First-principles data

| Formula | Space group | Functional | Result |
|---|---|---|---|
| Yb₂Ru₃Ga₁₀ | P4/mbm | r2SCAN meta-GGA | D(E_F) with spin-orbit interaction 1.00 per eV per atom |
| Fe₄CuAl₅ | P4/mmm | r2SCAN meta-GGA | stiffness matrix element C11 183 GPa; stiffness matrix element C12 88.0 GPa; stiffness matrix element C13 82.7 GPa; stiffness matrix element C33 231 GPa; stiffness matrix element C44 119 GPa; stiffness matrix element C66 143 GPa |